Compound  Symmetry  Functional  Result
RhHg2KF8  P2/m, No. 10  DFT (r2SCAN)  occupation n_3p per K atom 6.0; centre of gravity of the occupied K 3p states with respect to the top of the valence band -11.25 eV; occupation n_5d per Hg atom 9.9; centre of gravity of the occupied Hg 5d states with respect to the top of the valence band -5.39 eV; occupation n_4d per Rh atom 7.0; centre of gravity of the occupied Rh 4d states with respect to the top of the valence band -1.87 eV
RhCdIO6  P-31c, No. 163  DFT (r2SCAN)  occupation n_4d per Cd atom 9.9; centre of gravity of the occupied Cd 4d states with respect to the top of the valence band -7.23 eV; occupation n_4d per Rh atom 7.2; centre of gravity of the occupied Rh 4d states with respect to the top of the valence band -2.21 eV; occupation n_5p per I atom 1.5; centre of gravity of the occupied I 5p states with respect to the top of the valence band -7.49 eV